Compound & Space group & Functional & Result \\
\hline
AsSbSeTe2 & C2/m & r2SCAN+D3(BJ) & unit cell volume (20 atoms) 574.7 Å³; volume per atom 28.74 Å³ \\
Cu$_{5}$C$_{2}$S & P-1, no. 2 & r2SCAN & volume of the unit cell (Z = 4) 413.8 Å³; volume per atom 12.93 Å³ \\
In$_{2}$GaAl$_{2}$P$_{5}$ & R3m, no. 160 & PET-MAD-S 1.6 (machine-learned potential) & volume of the conventional unit cell (hexagonal axes) 674.6 Å³; number of atoms in the cell 30; volume per atom 22.49 Å³ \\
Mn$_{5}$Co & P-62m, no. 189 & r2SCAN & unit cell volume 61.75 Å³; number of atoms in the cell 6 \\
SrGe(BO$_{3}$)$_{2}$ & R-3, no. 148 & HSE06 & unit-cell volume (hexagonal axes, Z = 3) 324.9 Å³ \\
MoCrRuB$_{2}$ & Pnnm, no. 58 & PBE & unit-cell volume (20 atoms) 208.2 Å³; volume per atom 10.41 Å³ \\
CoGaSe3 & C2/m & r2SCAN+rVV10 & unit-cell volume (Z = 4) 393.0 Å³; volume per atom 19.65 Å³ \\
gamma-Ag$_{5}$Zn$_{8}$ & - & r2SCAN & cell volume (52 atoms) 801.8 Å³ \\
Sc$_{3}$HfZr$_{2}$P$_{6}$ & C2/m, no. 12 & r2SCAN & conventional cell volume 443.2 Å³; number of atoms in the cell 24 \\
Os$_{2}$Ir & C2/m, no. 12 & r2SCAN & conventional cell volume 169.8 Å³; number of formula units Z 4; volume per atom 14.15 Å³ \\
TiMo4Cr3N8 & P3m1 & MACE-MPA-0 (machine-learned potential) & cell volume (16 atoms) 150.8 Å³ \\
Ag$_{2}$InGaSe$_{4}$ & I-4, no. 82 & PBEsol & unit cell volume 412.2 Å³; number of atoms in the cell 16; volume per atom 25.76 Å³ \\
MgZn3S4 & P-43m & r2SCAN+rVV10 & conventional cell volume 160.9 Å³; number of formula units Z 1 \\
WCu$_{8}$ & I4/mmm, no. 139 & HSE06 & unit cell volume 225.8 Å³; number of atoms in the cell 18 \\
Sc$_{2}$HfSnC & P4/mmm, no. 123 & OFR2 & cell volume 90.17 Å³; number of formula units Z 1; volume per atom 18.03 Å³ \\
CdHgBr$_{4}$ & P-4m2, no. 115 & vdW-DF & unit cell volume 225.5 Å³; number of formula units Z 1; volume per atom 37.59 Å³ \\
Li$_{18}$SbAs$_{5}$ & P-62m, no. 189 & MACE-MPA-0 (machine-learned potential) & unit cell volume 404.8 Å³; number of atoms in the cell 24 \\
Bi$_{2}$O$_{2}$Te & I4/mmm, no. 139 & PBEsol & unit-cell volume 198.8 Å³; number of formula units Z 2; volume per atom 19.88 Å³ \\
SnBaF4 & P4/nmm & SevenNet-0+D3(BJ) (machine-learned potential) & volume of the unit cell 210.5 Å³; number of atoms in the cell 12 \\
K$_{2}$O & P4$_{2}$/mnm, no. 136 & ωB97X & conventional cell volume 155.5 Å³; number of formula units Z 2 \\
Fe & Fm-3m, no. 225 & LDA & conventional cell volume 38.51 Å³; number of atoms in the cell 4; volume per atom 9.629 Å³ \\
BeTe & P-3m1, no. 164 & SCAN+rVV10 & volume of the unit cell (4 atoms) 94.54 Å³; volume per atom 23.64 Å³ \\
Cs$_{2}$Zn$_{2}$SbP & Pmmn, no. 59 & PBEsol & conventional cell volume 375.3 Å³; number of formula units Z 2; volume per atom 31.28 Å³ \\
Heusler YAu2In & Fm-3m & SCAN & conventional cell volume 330.1 Å³; number of formula units Z 4; volume per atom 20.63 Å³ \\
Rb5PdPoO2 & P4/mmm & r2SCAN+rVV10 & volume of the unit cell (9 atoms) 301.1 Å³ \\
SrZn$_{2}$GaGe & I4mm, no. 107 & HSE06 & conventional cell volume 204.9 Å³; number of atoms in the cell 10 \\
Au2AsPS8 & P-4 & TM & unit cell volume 255.3 Å³; number of formula units Z 1; volume per atom 21.27 Å³ \\
alpha-CF4 & C2/c & rVV10 & cell volume 251.2 Å³; number of formula units Z 4 \\
La2V2C3 & C2/m & GAM & volume of the unit cell 226.5 Å³; number of formula units Z 2 \\
Rb$_{4}$MnCl$_{6}$ & R-3c, no. 167 & r2SCAN+U+rVV10 & volume of the conventional unit cell (hexagonal axes, Z = 6) 2003 Å³ \\
Y2MgS4 & Cmc21 & r2SCAN & unit cell volume (Z = 4) 606.8 Å³ \\
Sc$_{9}$Al$_{3}$N$_{2}$ & P4/mmm, no. 123 & r2SCAN & cell volume V 258.7 Å³; number of atoms in the cell 14; volume per atom 18.48 Å³ \\